## Ra19In9N9 (No. 12)
r2SCAN+rVV10 results
unit cell volume (Z = 4): 4888 Å³

## Mn2Co3PtNi2 (No. 25)
r2SCAN+rVV10 results
volume of the unit cell (8 atoms): 96.04 Å³

## Nb4Pt (R-3m)
PET-OMat-S (machine-learned potential) results
volume of the conventional unit cell (hexagonal axes): 265.3 Å³
number of atoms in the cell: 15

## BaSnS3 (No. 12)
PET-OMAD-S (machine-learned potential) results
unit cell volume (Z = 4): 505.1 Å³

## michenerite (BiPdTe)
DFT-r2SCAN results
unit cell volume: 304.1 Å³
number of formula units Z: 4

## La4Pd3Au (No. 25)
DFT-r2SCAN results
cell volume V (Z = 1): 209.5 Å³
volume per atom: 26.19 Å³

## ZnPb2Se3 (No. 164)
DFT-HSE06 results
unit cell volume: 153.6 Å³
number of atoms in the cell: 6

## LaAu6Ga4 (No. 187)
DFT-r2SCAN results
unit cell volume (Z = 1): 205.6 Å³
volume per atom: 18.69 Å³

## CsLiMoO4 (P3c1)
r2SCAN+U results
unit cell volume: 277.3 Å³
number of atoms in the cell: 14
volume per atom: 19.81 Å³

## WMnAl (I4mm)
HISS results
unit-cell volume (6 atoms): 79.78 Å³

## WC-type molybdenum mononitride (No. 187)
DFT-r2SCAN results
unit cell volume: 20.23 Å³
number of formula units Z: 1

## NaBiZr2O6 (No. 99)
DFT-r2SCAN results
unit-cell volume: 144.1 Å³
number of atoms in the cell: 10